{"formula": "Mg₅ZnAl₂", "sg": "Cmcm, No. 63", "xc": "r2SCAN", "400–700 nm absorption cross section per volume of a sphere in water in the small-particle limit [μm²/μm³]": 4.7, "700–1350 nm absorption cross section per volume of a sphere in water in the small-particle limit [μm²/μm³]": 1.1}
{"formula": "BaBi2Ga2O7", "sg": "C2", "xc": "r2SCAN", "hull distance [meV per atom]": 41, "energy of cohesion [eV/atom]": 4.61, "calculated density [g cm⁻³]": 6.25, "ΔEf with SOC [eV/atom]": -1.863}